r2SCAN+rVV10 run on orthorhombic TiGe2 (111) deposited on monoclinic As2Te3 (001) finished: smallest cross-interface atomic separation = 2.47 angstrom, dipole-induced potential shift at the interface = -0.02 eV
r2SCAN meta-GGA run on Mn5FrSe8 in C2/m finished: electric field gradient V_zz at Fr = 21.4 ×10²¹ V/m², asymmetry parameter of the electric field gradient at Fr = 0.25
GGA-PBEsol run on InAlPAs in P3m1, +1.5% uniaxial strain along [1-100] finished: average volume per atom = 24.2 A^3/atom
r2SCAN meta-GGA run on V4Bi6SrO20 in P-1, neutral missing vanadium atom, Wyckoff 2i, x = 0.05, y = 0.28, z = 0.76, vanadium-rich growth finished: energy of formation with atoms fixed at their unrelaxed positions = 16.87 eV, net magnetic moment change Δμ = 1 μB